Computed values

Calculations on half-Heusler RuNbSb [F-43m, cubic] with r2SCAN meta-GGA yield a magnetization M of 0.0 μB per atom.
With r²SCAN+rVV10, we obtain for PdBaTe2 [Cmcm, orthorhombic] an atomic volume of 34 Å^3/atom.